When KSrAs (#129) is calculated with AM05, the unit cell volume is 225.2 Å³ and the number of formula units Z is 2.
We ran DFT (PBEsol) on YLuO₃ (#167) and found that its unit cell volume (hexagonal axes, 30 atoms) is 413.6 Å³.
We ran r²SCAN+rVV10 on In₅P₃S₃ (#25) and found that its unit cell volume is 288.5 Å³ and its number of formula units Z is 1.
We ran DFT (PBEsol) on HgPbS₂ (#115) and found that its conventional cell volume is 119.1 Å³ and its number of atoms in the cell is 4.
When CsRbPtC₂ (#156) is calculated with MS0, the volume of the conventional unit cell is 141.8 Å³ and the number of atoms in the cell is 5.
We ran r²SCAN+rVV10 on VW2S4Cl2 (P-3m1) and found that its cell volume V is 168.0 Å³ and its number of atoms in the cell is 9.
We ran r2SCAN meta-GGA on KBa₂SbO₅ (#71) and found that its unit cell volume is 315.8 Å³ and its number of atoms in the cell is 18.
We ran MACE-MPA-0 (machine-learned potential) on Sc₆Zr₃SO₂ (#12) and found that its cell volume (24 atoms) is 450.4 Å³.